formula, symmetry, method, result
NbTaN2, Imm2, PBEsol, conventional cell volume 85.19 Å³; number of formula units Z 2
rhombohedral titanium vanadium chromium carbide TiV₂CrC₄, R3m, GFN1-xTB (tight binding), "conventional cell volume (hexagonal axes, 24 atoms) 203.2 Å³; volume per atom 8.465 Å³"
triclinic Hf₃GeSi₄O₁₆, P1, PBEsol, unit cell volume 416.6 Å³; number of formula units Z 1
triclinic Al₂Zn₂PN₅, P1, r2SCAN+rVV10, volume of the conventional unit cell (60 atoms) 622.2 Å³
orthorhombic intermetallic Sr₄ZnSn₈, Pmm2, r2SCAN, volume of the unit cell 406.4 Å³; number of formula units Z 1
hexagonal diamond elemental silicon, P6₃/mmc, PBE, conventional cell volume (4 atoms) 82.01 Å³; volume per atom 20.50 Å³
orthorhombic intermetallic BaSr₂, Immm, r2SCAN, unit-cell volume (Z = 2) 361.8 Å³
HgS, Pmmn, PBEsol, unit cell volume 336.3 Å³; number of formula units Z 6
tetragonal intermetallic NiAuCuIn, P4₂/mmc, r2SCAN, conventional cell volume (8 atoms) 118.3 Å³
tetragonal ordered Mg₂.₅Zn₀.₅Rh₂, P4/mmm, r2SCAN, volume of the conventional unit cell (10 atoms) 151.5 Å³
orthorhombic ordered InP₀.₇₅As₀.₂₅, Pmm2, PET-MAD-S 1.6 (machine-learned potential), unit cell volume 211.0 Å³; number of atoms in the cell 8
NbTiN2, R3m, PBEsol, "unit cell volume (hexagonal axes, Z = 3) 149.3 Å³; volume per atom 12.44 Å³"